Calculated properties

Within CHGNet 0.3.0+D3(BJ) (machine-learned potential), GeBr3 (#148) (remark: doubtful: it relaxed to a cell whose proportions differ from the given one's by over 8%) is found to have an average volume per atom of 33 Å³/atom.
Pd2MnSi (#63) was studied in r2SCAN + SOC, where its MCA constant equals 0.33 MJ/m³, its MCA energy equals 0.12 meV per magnetic atom, its μ₀H_a equals 0.98 T, its dimensionless magnetic hardness (κ) equals 0.76, its upper limit of the energy product equals 145 kJ/m³ and its μ₀M_spin equals 0.85 T.
P-type carriers in rocksalt calcium oxide (#225) was studied in HSE06 + SOC, where its Seebeck coefficient at 300 K and a carrier concentration of 1e+18 cm⁻³ equals 636 μV/K, its Seebeck coefficient at 300 K and a carrier concentration of 1e+19 cm⁻³ equals 439 μV/K, its Seebeck coefficient at 300 K and a carrier concentration of 1e+20 cm⁻³ equals 251 μV/K and its Seebeck coefficient at 300 K and a carrier concentration of 1e+21 cm⁻³ equals 99 μV/K.
Within r²SCAN, BaNd2BeO5 (#14) is found to have a conduction-band Fröhlich electron–phonon coupling constant of 2.97, an electron-polaron binding energy E_b of 194 meV, a polaron-renormalized electron effective mass of 2.3 m0, a hole polaron coupling constant (Froehlich alpha) of 3.82, a polaron binding energy for holes of 253 meV and a mean LO phonon frequency ω_LO of 63 meV.
Within LDA, Fe5Ge (#164) is found to have an average volume per atom of 11 Å³/atom.
Within r²SCAN, ScTiIr (P-62m) is found to have a theoretical band gap of 0.0 eV.
Within PET-OMAD-S (machine-learned potential), GaAlSTe2 (#9) is found to have a shear modulus (VRH average) of 17.25 GPa, a VRH Young's modulus of 41.69 GPa, an ω_max(Γ) of the simulation cell of 452.4 1/cm, a VRH Poisson's ratio of 0.208, an isotropic aggregate V_P of 3.209 km s⁻¹ and a transverse acoustic velocity v_T in polycrystalline form of 1.948 km s⁻¹.
Within r2SCAN+U, ZnFeAlO4 (#74) is found to have an elastic tensor component C11 of 337 GPa, an elastic tensor component C12 of 94.1 GPa, an elastic tensor component C13 of 164 GPa, an elastic tensor component C22 of 330 GPa, an elastic tensor component C23 of 149 GPa and an elastic tensor component C33 of 286 GPa.
Within LDA, Ti4IrZn3 (#47) is found to have an electronic DOS in a window of about ±0.2 eV centered on the Fermi energy of 0.866 states/eV per atom.
Within r²SCAN, Sr6ZnGa3 (P21/m) is found to have a maximum ρλ over the transport axes of 101 ×10⁻¹⁶ Ω m².
Mg4CdS5 (I4/m) was studied in r²SCAN, where its average volume per atom equals 18 Å³/atom.
Within r²SCAN, Y2AgAu3 (P4mm) is found to have an average volume per atom of 21 Å³/atom.